First-principles data

r2SCAN gives Mn2CuGe (#123) a cell volume (Z = 1) of 52.44 Å³.
HSE06 gives NaIn4I5 (#166) a unit cell volume (hexagonal axes) of 1252 Å³, a number of atoms in the cell of 30 and a volume per atom of 41.72 Å³.